ZnTa4In5 (P4/mmm) was studied in r²SCAN+SOC, where its conventional cell volume equals 194.7 Å³, its number of formula units Z equals 1 and its volume per atom equals 19.47 Å³.

KNaMgZnP2 (Pmm2) was studied in AM05, where its conventional cell volume equals 132.0 Å³, its number of formula units Z equals 1 and its volume per atom equals 21.99 Å³.